rhombohedral Zn2Mg3Se5 [#166] by GGA-PBEsol → unit cell volume (hexagonal axes, 30 atoms) 584.5 Å³
Mo3Co [Cmmm] by r²SCAN → conventional cell volume (8 atoms) 113.8 Å³
monoclinic C22Cl14 [#12] by r2SCAN+rVV10 → conventional cell volume 1258 Å³, number of atoms in the cell 72
triclinic Cu2Mg2Ca [#2] by r²SCAN → volume of the conventional unit cell 106.4 Å³, number of formula units Z 1
AgSnF5 [C2/c] by r²SCAN → volume of the unit cell (28 atoms) 462.0 Å³, volume per atom 16.50 Å³
monoclinic Pd2AsSe3 [#4] by r2SCAN+rVV10 → cell volume V (12 atoms) 234.1 Å³
rhombohedral BiSnSbTe4 [#160] by LDA → cell volume (hexagonal axes, 21 atoms) 668.2 Å³, volume per atom 31.82 Å³
monoclinic VMgCl4 [#10] by r2SCAN+U+rVV10 → cell volume (Z = 1) 130.9 Å³, volume per atom 21.81 Å³
monoclinic Nb2AsP [#8] by PET-MAD-S 1.6 (machine-learned potential) → cell volume V 268.1 Å³, number of formula units Z 4, volume per atom 16.75 Å³
cubic ZnHg3 [#221] by PET-OMat-S (machine-learned potential) → unit cell volume 106.9 Å³, number of formula units Z 1
tetragonal Be2SrGe2 [#129] by r²SCAN → cell volume V (10 atoms) 170.6 Å³
rhombohedral Hf2CN [#166] by HSE06 → unit cell volume (hexagonal axes, 12 atoms) 144.5 Å³, volume per atom 12.04 Å³
tetragonal Ir8MnTi [#83] by HSE06 → volume of the unit cell (10 atoms) 141.3 Å³, volume per atom 14.13 Å³
monoclinic Al5P2As3 [#5] by GFN1-xTB (tight binding) → cell volume (20 atoms) 429.5 Å³
tetragonal Ga2RhV [#123] by r²SCAN → unit cell volume 1134 Å³, number of atoms in the cell 80, volume per atom 14.17 Å³
TiOs2Sn [Fm-3m] by HSEsol → cell volume 241.2 Å³, number of formula units Z 4, volume per atom 15.08 Å³
tetragonal Al2PAs [#115] by LAK → cell volume V 88.40 Å³, number of formula units Z 1
orthorhombic WMoSi4 [#65] by r²SCAN → unit-cell volume 160.7 Å³, number of atoms in the cell 12, volume per atom 13.39 Å³
hexagonal Pt3U [#194] by GGA-PBEsol → unit cell volume (Z = 2) 138.1 Å³
monoclinic Si7C [#8] by SevenNet-0 (machine-learned potential) → conventional cell volume 279.5 Å³, number of formula units Z 2
monoclinic ThCuYTe4 [#10] by r2SCAN+D4 → unit-cell volume (Z = 2) 461.9 Å³, volume per atom 32.99 Å³
AgInSeS [I212121] by GGA-PBE → unit cell volume 431.7 Å³, number of formula units Z 4
hexagonal NiFeSi [#194] by rev-vdW-DF2 → volume of the unit cell 65.62 Å³, number of formula units Z 2
paratellurite (TeO2) by rVV10 → cell volume V (Z = 4) 183.6 Å³